Calculated properties

We ran optB86b-vdW on cubic PtLuLiGe in F-43m, cubic (lattice fixed to that of LiLuNiGe) and found that its Poisson's ratio ν_H in the Hill approximation is 0.333, its polycrystalline longitudinal elastic wave velocity v_l is 4.630 km/s, its polycrystalline shear wave velocity is 2.316 km/s and its Debye temperature Θ_D from the average sound velocity is 315.0 K.